Task: estimate the SevenNet-l3i5 (machine-learned potential) result for FeV2S4 (C2/m).
Answer: volume of the unit cell (14 atoms) 202.6 Å³

Task: estimate the PBEsol result for AgHg2AlTe4 (I-42m).
Answer: unit cell volume 514.8 Å³ and number of atoms in the cell 16

Task: estimate the r2SCAN result for CuAl2-type Cr2B.
Answer: unit cell volume 110.9 Å³ and number of atoms in the cell 12

Q: What does HSEsol give for InGa2Al2Sb5 (C2)?
A: The unit cell volume is 587.8 Å³ and the number of formula units Z is 2.